Calculated properties

BeCdZn2P4 (Pc, No. 7) | HSE06 with spin-orbit coupling | excess of the least direct gap over the band gap by HSE06 with spin-orbit coupling 0.43 eV | narrowing of HSE06's band gap by spin-orbit coupling 0.01 eV